triclinic C₁₂H₉N₃O₂S (P1̄) by r2SCAN+rVV10 => volume of the unit cell (Z = 2) 544.3 Å³
tetragonal Rb₂AgZrOF₅ (I4mm) by PBEsol => volume of the unit cell (20 atoms) 361.1 Å³
tetragonal Pt₄CoAl₅ intermetallic (P4/mmm) by PBEsol => volume of the unit cell (Z = 1) 137.5 Å³
monoclinic Cu₂Sc₂S₃Se (C2) by CHGNet 0.3.0 (machine-learned potential) => volume of the unit cell 345.9 Å³, number of formula units Z 2
hexagonal magnesium silicide MgSi₅ (P6̄m2) by r2SCAN => volume of the unit cell 90.45 Å³, number of formula units Z 1
orthorhombic C₂H₃As (Cmc2₁) by vdW-DF2 => volume of the unit cell 364.4 Å³, number of formula units Z 4, volume per atom 15.18 Å³
orthorhombic Th₄Ge₃Bi (Cmcm) by r2SCAN+rVV10 => volume of the unit cell (32 atoms) 882.6 Å³, volume per atom 27.58 Å³
monoclinic hafnium zirconium nitride Hf₃Zr₂N₄ (C2/m) by r2SCAN => volume of the unit cell (Z = 2) 236.0 Å³
monoclinic Pd₁₅PtGe₅Te₆ (Cm) by r2SCAN => volume of the unit cell (54 atoms) 1001 Å³, volume per atom 18.53 Å³
orthorhombic ZrTiGe₂O₈ (Immm) by r2SCAN => volume of the unit cell 252.2 Å³, number of formula units Z 2, volume per atom 10.51 Å³
orthorhombic In₄GaPAs₄ (Imm2) by HSE06 => volume of the unit cell 534.9 Å³, number of formula units Z 2
hexagonal lithium barium phosphide LiBaP (P6₃/mmc) by r2SCAN+rVV10 => volume of the unit cell 152.2 Å³, number of formula units Z 2